Calculated properties

HfTa(PO4)3 in R3c, #161
functional: DFT (r2SCAN)
piezoelectric stress coefficient e33 maximized over crystal orientation: 0.05 C/m²
maximum longitudinal piezoelectric strain coefficient: 1.8 pC/N
maximum piezoelectric strain constant in shear: 2.1 pC/N
magnitude of the hydrostatic piezoelectric strain constant: 0.4 pC/N
maximum longitudinal piezoelectric voltage coefficient g33*: 22.7 mV m/N
maximum piezoelectric coupling k² for the thickness mode: 0.0 %

Rb2TeO2F4 in I4/m, -0.8% uniaxial strain along [001]
functional: hybrid DFT (HSE06)
computed energy gap: 5.33 eV